Computed values

When Pt5SnP (P4/mmm, No. 123) is calculated with r2SCAN meta-GGA, the elastic constant (C11) is 291 GPa, the elastic constant (C12) is 238 GPa, the elastic constant (C13) is 157 GPa, the elastic constant (C33) is 306 GPa, the elastic constant (C44) is 17.6 GPa and the elastic constant (C66) is 121 GPa.